DFT results

| Formula | Space group | System | Method | Remark | Result |
|---|---|---|---|---|---|
| Ba2TiOF6 | Cc | interstitial H | r²SCAN with HSE06 band edges | further charges may be stable | number of unpaired electrons (q = +1) 0.00; number of unpaired electrons (q = 0) 1 |
| beta-GeSe2 | P21/c | Al on Ge's site, site 4e at 0.33 0.69 0.23 | r²SCAN+rVV10 with HSE06 band edges | - | number of unpaired electrons (q = +1) 0.00; number of unpaired electrons (q = 0) 1; number of unpaired electrons (q = -1) 0.00 |
| Rb2ThF6 | P-62m | Y on Th's site | r²SCAN with HSE06 band edges | further charges may be stable | number of unpaired electrons (q = 0) 1; number of unpaired electrons (q = -1) 0.00 |
| rhodium(III) oxide(II) | - | manganese-for-rhodium substitution | r²SCAN with HSE06 band edges | further charges may be stable | number of unpaired electrons (q = +1) 3; number of unpaired electrons (q = 0) 4; number of unpaired electrons (q = -1) 5 |
| C10H8N6Se2Zn | Cmce, No. 64 | oxygen-for-nitrogen substitution, 8f site at (0, 0.1, 0.86) | r²SCAN+rVV10 with HSE06 band edges | - | number of unpaired electrons (q = +1) 0.00; number of unpaired electrons (q = 0) 1 |
| octachloronaphthalene | P2_1/c, No. 14 | hydrogen interstitial defect | r²SCAN+rVV10 with HSE06 band edges | - | number of unpaired electrons (q = +1) 0.00; number of unpaired electrons (q = 0) 1; number of unpaired electrons (q = -1) 0.00 |
| BaZn3Sn4O12 | Im-3, No. 204 | lithium-for-zinc substitution | r²SCAN with HSE06 band edges | - | number of unpaired electrons (q = +1) 0.00; number of unpaired electrons (q = 0) 1; number of unpaired electrons (q = -1) 0.00 |
| α-Y2TiO5 | - | fluorine-for-oxygen substitution, 4c (0.49, 0.25, 0.11) | r²SCAN with HSE06 band edges | further charges may be stable | number of unpaired electrons (q = +1) 0.00; number of unpaired electrons (q = 0) 1 |